First-principles data

With PBEsol, we obtain for MoPd3 (space group P63/mmc) a unit-cell volume of 116.6 Å³, a number of atoms in the cell of 8 and a volume per atom of 14.58 Å³. Calculations on Cd2STe (space group R3m) with PET-OMAD-S (machine-learned potential) yield a unit cell volume (hexagonal axes) of 350.8 Å³ and a number of atoms in the cell of 12. With MACE-MPA-0 (machine-learned potential), we obtain for Cd4S2SeTe (space group I-4m2) a volume of the unit cell (16 atoms) of 377.0 Å³. With r²SCAN+U, we obtain for F6NiPdRb2 (space group R-3m) a unit cell volume (hexagonal axes, 60 atoms) of 877.8 Å³.